Computed values

compound; symmetry; functional; remark; result
tetragonal MgIn2GeN4; I-42m; r2SCAN + spin-orbit coupling; The undoped crystal's own electrons and holes change the coefficient by 10 μV/K or more up to 10¹⁸ per cm³ at 900 K, and the second set's often at heavier doping and lower temperature too. Those values hang on the gap, and on giving electrons and holes the same relaxation time. r2SCAN usually makes a gap too narrow. HSE06 gives these bands a gap of 1.94 eV; "Sa (undoped, 900 K) -547 μV/K; undoped thermopower at 900 K with ∇T along c -511 μV/K"
In3AsS3; Cm; HSE06 + spin-orbit coupling; -; undoped Seebeck coefficient at 900 K -417 μV/K
tetragonal BeCdSi2As4; I-4; HSE06 + spin-orbit coupling; -; undoped Seebeck coefficient at 900 K -173 μV/K
cubic La3Cu3Sb4; I-43d; r2SCAN + spin-orbit coupling; The undoped crystal's own electrons and holes change the coefficient by 10 μV/K or more up to 10¹⁹ per cm³ at 600 K and up to 10²⁰ at 900 K, and the second set's often at heavier doping and lower temperature too. Those values, of which some even have their sign reversed, hang on the gap, and on giving electrons and holes the same relaxation time. r2SCAN usually makes a gap too narrow. HSE06 gives these bands a gap of 0.40 eV; "undoped Seebeck coefficient at 300 K -248 μV/K; undoped Seebeck coefficient at 600 K -143 μV/K; undoped Seebeck coefficient at 900 K -98 μV/K"
BiP5; P21/m; r2SCAN + spin-orbit coupling; The undoped crystal's own electrons and holes change the coefficient by 10 μV/K or more up to 10²⁰ per cm³ at 300 K, up to 10²⁰ at 600 K and up to 10²⁰ at 900 K, and the second set's often at heavier doping and lower temperature too. Those values, of which some even have their sign reversed, hang on the overlap, and on giving electrons and holes the same relaxation time. r2SCAN can close a real gap. HSE06 gives these bands no gap; "intrinsic Seebeck coefficient along the direction of highest electrical conductivity at 300 K -28 μV/K; intrinsic Seebeck coefficient along the direction of highest electrical conductivity at 600 K -30 μV/K; intrinsic Seebeck coefficient along the direction of highest electrical conductivity at 900 K -27 μV/K; undoped Seebeck coefficient along the second-best conducting direction at 300 K 19 μV/K; undoped Seebeck coefficient along the second-best conducting direction at 600 K 37 μV/K; undoped Seebeck coefficient along the second-best conducting direction at 900 K 51 μV/K"
Y4TiO4Se4; C2/m; r2SCAN + spin-orbit coupling; The undoped crystal's own electrons and holes change the coefficient by 10 μV/K or more up to 10¹⁸ per cm³ at 600 K and up to 10²⁰ at 900 K, and the second set's often at heavier doping and lower temperature too. Those values, of which some even have their sign reversed, hang on the gap, and on giving electrons and holes the same relaxation time. r2SCAN usually makes a gap too narrow. HSE06 gives these bands a gap of 1.18 eV; thermopower S at 900 K (undoped, direction of third-highest electrical conductivity) 406 μV/K
orthorhombic Cu2CdSnTe2S2; Fmm2; r2SCAN + spin-orbit coupling; The undoped crystal's own electrons and holes change the coefficient by 10 μV/K or more up to 10¹⁹ per cm³ at 300 K, up to 10²⁰ at 600 K and up to 10²⁰ at 900 K, and the second set's often at heavier doping and lower temperature too. Those values, of which some even have their sign reversed, hang on the gap, and on giving electrons and holes the same relaxation time. r2SCAN usually makes a gap too narrow. HSE06 gives these bands a gap of 0.53 eV; "undoped Seebeck coefficient at 300 K -90 μV/K; undoped Seebeck coefficient at 600 K -62 μV/K; undoped Seebeck coefficient at 900 K -47 μV/K"
tetragonal SrAgSeF; P4/nmm; r2SCAN + spin-orbit coupling; -; undoped Seebeck coefficient at 900 K -475 μV/K